Simulation summary

Q: What does r2SCAN give for MgNi2Sn4 in R-3m?
A: The hull distance is 4 meV atom⁻¹, the cohesive energy is 3.61 eV/atom, the density of states at the Fermi energy is 0.33 per eV per atom, the bare electronic specific heat coefficient γ is 5.46 mJ/(mol K²), the ρ is 7.13 g/cc and the formation energy per atom including spin-orbit coupling is -0.172 eV/atom.

Task: estimate the r2SCAN result for Y6Cu2Zn in Immm.
Answer: hull distance 26 meV atom⁻¹, cohesive energy 3.95 eV/atom, density of states at the Fermi energy 0.82 per eV per atom, bare electronic specific heat coefficient γ 17.46 mJ/(mol K²) and ρ 5.21 g/cc

Q: What does r2SCAN give for Rh2ZnIn2 in Immm?
A: The hull distance is 47 meV atom⁻¹, the cohesive energy is 3.86 eV/atom, the density of states at the Fermi energy is 0.31 per eV per atom, the bare electronic specific heat coefficient γ is 3.70 mJ/(mol K²) and the ρ is 9.65 g/cc.

Q: What does r2SCAN give for W2Cr3Fe in R-3m?
A: The hull distance is 228 meV atom⁻¹, the cohesive energy is 4.95 eV/atom, the density of states at the Fermi energy is 0.92 per eV per atom, the bare electronic specific heat coefficient γ is 12.96 mJ/(mol K²), the ρ is 12.49 g/cc and the formation energy per atom including spin-orbit coupling is 0.233 eV/atom.

Task: estimate the r2SCAN result for Au2AgIn in Fm-3m.
Answer: hull distance 36 meV atom⁻¹, cohesive energy 3.17 eV/atom, density of states at the Fermi energy 0.26 per eV per atom, bare electronic specific heat coefficient γ 2.44 mJ/(mol K²), ρ 13.87 g/cc and formation energy per atom including spin-orbit coupling -0.138 eV/atom

Task: estimate the r2SCAN result for Mg6AuBi2 in P-62m.
Answer: hull distance 15 meV atom⁻¹, cohesive energy 2.39 eV/atom, density of states at the Fermi energy 0.18 per eV per atom, bare electronic specific heat coefficient γ 3.87 mJ/(mol K²), ρ 6.01 g/cc and formation energy per atom including spin-orbit coupling -0.355 eV/atom

Task: estimate the r²SCAN+U result for Ba3FeO5 in Fmmm.
Answer: hull distance 26 meV atom⁻¹, density of states at the Fermi energy 0.28 per eV per atom, bare electronic specific heat coefficient γ 5.85 mJ/(mol K²) and ρ 5.84 g/cc

Q: What does r2SCAN give for LaNiSiH in P4/nmm?
A: The hull distance is 0.0 meV atom⁻¹, the cohesive energy is 4.67 eV/atom, the density of states at the Fermi energy is 0.55 per eV per atom, the bare electronic specific heat coefficient γ is 5.20 mJ/(mol K²) and the ρ is 5.84 g/cc.